We ran r²SCAN on tetragonal LiMnO2 (space group I41/amd) and found that its unit-cell volume (Z = 8) is 293.1 Å³.

We ran r²SCAN on Sc₄SSe₅ (space group No. 12) and found that its cell volume V is 477.4 Å³ and its number of formula units Z is 2.